CSi2 (space group P3m1) by CHGNet 0.3.0 (machine-learned potential) => volume of the conventional unit cell (Z = 2) 75.75 Å³, volume per atom 12.63 Å³
Ta2Nb3Mo2 (space group R-3m) by DFT-r2SCAN => volume of the unit cell (hexagonal axes, 21 atoms) 361.8 Å³
In2GeSnO7 (space group Cm) by DFT-PBE => cell volume 313.8 Å³, number of atoms in the cell 22
Li2BaP2 (space group I4/mmm) by PET-MAD-S 1.6 (machine-learned potential) => unit-cell volume (Z = 2) 199.0 Å³
Ni2InBi3 (space group P42/mcm) by DFT-HSE06 => cell volume 272.9 Å³, number of atoms in the cell 12
calcium carbodiimide (CaCN2) (space group R-3m) by optB88-vdW => volume of the unit cell (hexagonal axes, Z = 3) 175.5 Å³
Ag3Au8Al2 (space group P2/m) by DFT-r2SCAN => cell volume (13 atoms) 239.7 Å³
InAl2As2P (space group P3m1) by GFN1-xTB (tight binding) => unit-cell volume (Z = 1) 137.8 Å³
ReAl2Si (space group P42/mnm) by r2SCAN+rVV10 => unit cell volume (Z = 4) 281.4 Å³
NiFe (space group Pm-3m) by DFT-PBEsol => volume of the conventional unit cell (Z = 1) 22.12 Å³, volume per atom 11.06 Å³
AuBiOS (space group Cmme) by SevenNet-l3i5 (machine-learned potential) => volume of the conventional unit cell 296.3 Å³, number of formula units Z 4, volume per atom 18.52 Å³
Ca4AuCu (space group I422) by DFT-PBEsol => unit-cell volume (12 atoms) 334.9 Å³
PtCu2Zn3 (space group P4/mmm) by DFT-PBEsol => unit cell volume (Z = 1) 77.40 Å³, volume per atom 12.90 Å³
RhCuH2 (space group P-4m2) by DFT-r2SCAN => volume of the conventional unit cell 32.88 Å³, number of formula units Z 1
CsKBi2O6 (space group Fm-3m) by r2SCAN+D4 => unit cell volume (40 atoms) 620.8 Å³
Ba2H3Cl (space group P-3m1) by DFT-PBEsol => unit-cell volume (6 atoms) 117.4 Å³, volume per atom 19.56 Å³